Simulation summary

Task: estimate the MACE-MPA-0 (machine-learned potential) result for SrGa2O4 in Pnma.
Answer: frequency of the lowest Γ-point optical mode (negative values denote imaginary frequencies) 73.56 cm⁻¹